| formula | symmetry | method | m*_h,a [m_e] | m_h* along c [m_e] |
|---|---|---|---|---|
| Ba1 O10 Pr2 Ti3 | No. 63 | DFT (r2SCAN) | 0.72 | 5.8 |